DFT results

O6PbSnSrTi [F-43m, no. 216] was studied in MACE-MPA-0 (machine-learned potential), where its volume of the conventional unit cell equals 525.2 Å³, its number of formula units Z equals 4 and its volume per atom equals 13.13 Å³.
beta-MoGe2 [I4/mmm] was studied in rSCAN, where its volume of the conventional unit cell (6 atoms) equals 90.33 Å³ and its volume per atom equals 15.05 Å³.
In6NP3Sb2 [P3m1, no. 156] was studied in MACE-MPA-0 (machine-learned potential), where its volume of the conventional unit cell equals 330.1 Å³, its number of atoms in the cell equals 12 and its volume per atom equals 27.51 Å³.
TaAuAl [P4/nmm] was studied in PET-OMat-S (machine-learned potential), where its volume of the conventional unit cell (6 atoms) equals 104.3 Å³ and its volume per atom equals 17.38 Å³.
Cr2O5Pb [P2_1/m, no. 11] was studied in r2SCAN (remark: not the ground state), where its volume of the conventional unit cell equals 209.9 Å³, its number of atoms in the cell equals 16 and its volume per atom equals 13.12 Å³.
Within MACE-MPA-0 (machine-learned potential), CrIr2 [C2/m, no. 12] is found to have a volume of the conventional unit cell (12 atoms) of 162.1 Å³.
Within BEEF-vdW, Ba2HgNPt [P4/mmm, no. 123] is found to have a volume of the conventional unit cell (5 atoms) of 137.4 Å³.
F6NbTi [P-1, no. 2] was studied in r2SCAN+U, where its volume of the conventional unit cell equals 129.2 Å³ and its number of atoms in the cell equals 8.